Simulation summary

Crystal  Symmetry  Method  Remark  Result
R-3c Ti₂O₃ (0001) deposited on R-3m KNdTe₂ (10-14)  -  r2SCAN+rVV10  this method failed a lab check: work of separation  ideal work of separation 1.15 J/m^2
CoZnZr  Cmcm, orthorhombic  PBEsol  -  lowest ω_opt(Γ) (< 0 if imaginary) 132.3 cm⁻¹
Sb₂U  P4/nmm, tetragonal  rVV10  -  net magnetic moment μ 0.00 μB/atom
Bi₂Se₃  R-3c, rhombohedral  r2SCAN+rVV10  -  shortest Bi–Se bond length 2.92 Å